Calculated properties

| crystal | symmetry | method | result |
|---|---|---|---|
| Sc4GeSbTe2 | P2/m, #10 | DFT (r2SCAN) | σ_abs/V for a small spherical nanoparticle in water at λ = 400–700 nm 14 μm²/μm³; σ_abs/V for a small spherical nanoparticle in water at λ = 700–1350 nm 4.7 μm²/μm³ |
| KHPO3F | P21, #4 | DFT (r2SCAN) | elastic stiffness C11 29.2 GPa; elastic stiffness C12 13.8 GPa; elastic stiffness C13 14.9 GPa; elastic stiffness C22 44.0 GPa; elastic stiffness C23 16.9 GPa; elastic stiffness C33 48.2 GPa |